Compound & Space group & System & Method & Remark & Result \\
\hline
AgCuIn$_2$Se$_4$ & I-4 & (100) surface & r2SCAN+rVV10 & perhaps lowered by a distortion & surface energy 0.9 J/m² \\
K$_2$Zn(H$_2$P$_2$O$_7$)$_2$·2H$_2$O & P-1 & Cl on the O site (Cl$_\text{O}$), Wyckoff site 2i, x = 0.05, y = 0.21, z = 0.77 & HSE06 & - & transition level above valence band (+1/-1) 4.32 eV; transition level below conduction band (+1/-1) 2.82 eV \\
HfIr$_5$Nb$_4$ & P4/mmm & - & r2SCAN & - & shear modulus 100 GPa; Young's modulus 267 GPa; Poisson ratio 0.33; density 15.6 g/cm³; hydrostatic bulk modulus 263 GPa; universal anisotropy index 0.62 \\
Cu$_2$NNi$_6$ & Fm-3m & - & r2SCAN & - & wavelength (dip in reflectance) 530 nm; reflectance (dip in reflectance) 50 % \\
La$_2$Hf$_2$O$_7$ glass & - & Ti on the Hf site (Ti$_\text{Hf}$), mean across sites & HSE06 & this method missed its lab check; a learned potential made the glass; only 1 of 6 sites gave a value & vertical level above valence band (charge 0 to +1) -0.25 eV; vertical level below conduction band (charge 0 to +1) 5.61 eV \\
Co$_4$Ga$_5$Ni & P4/m & (100) surface & r2SCAN & - & surface energy 1.8 J/m² \\
C$_{11}$H$_{10}$Cl$_2$N$_4$OZn & Fdd2 & - & r2SCAN+rVV10 & - & gap slope with pressure -13.2 meV/GPa; calculated gap slope with log volume 0.20 eV; calculated least direct gap slope with log volume 0.17 eV; hydrostatic bulk modulus 14.8 GPa \\
ordered Ba$_{0.5}$Sr$_{0.5}$AgAs & P-3m1 & evaluated at temperature T = 300 K & r2SCAN+rVV10 & - & frequency below which heat is carried (50%) 49 cm-1; frequency below which heat is carried (90%) 88 cm-1 \\
Al$_3$Fe$_5$ & Im-3m & - & r2SCAN & - & magnetic moment 1.5 μB per atom \\
amorphous As30Se70 & - & - & r2SCAN with HSE06's shift & a learned potential made the glass; this method failed a lab check: Tauc gap, between like materials & calculated Tauc gap 1.497 eV \\
monolayer α-In2Se3 (octahedral In down) on AuIn2(111) & - & - & r2SCAN+rVV10 with HSE06 band edges & this method failed a lab check: a barrier's change between two contacts, against spectra & electron barrier -0.518 eV; hole barrier 2.055 eV \\
CSSc$_4$ & C2/m & - & r2SCAN & - & states at the Fermi level per eV per atom of its element (Sc 3d) 0.76; states at the Fermi level per eV per atom of its element (C 2p) 0.077; states at the Fermi level per eV per atom of its element (S 3p) 0.036 \\
NaInS2 & R-3m & - & WC & doubtful: it includes the strain energy of another functional's geometry & formation energy -0.9 eV per atom \\
ordered CuAl$_{0.5}$Ga$_{0.5}$S$_2$ & I-4 & - & HSE06 & without LO-TO splitting & highest zone-center phonon 438 cm⁻¹ \\
HInS & Pm & - & LDA & - & electron effective mass 0.29 electron masses \\
LaNbRu$_2$Ta & I-4m2 & - & r2SCAN & - & resistivity times mean free path along worst axis 19.3 ×10⁻¹⁶ Ω m² \\